Calculated properties

alumotantite (TaAlO4)
functional: r²SCAN
conventional cell volume: 240.2 Å³
number of atoms in the cell: 24
volume per atom: 10.01 Å³

K2PaTaO6 (potassium protactinium tantalum oxide) (Fm-3m, #225)
functional: r²SCAN
conventional cell volume: 582.0 Å³
number of atoms in the cell: 40